r²SCAN gives RhBiAs (P21/c) a permittivity at 633 nm (ε1) of 19 and a permittivity at 633 nm (ε2) of 26.
r2SCAN+rVV10 gives Ag3CuBa2Sb4 (P-4m2, #115) a permittivity at 633 nm (ε1) of 11 and a permittivity at 633 nm (ε2) of 9.8.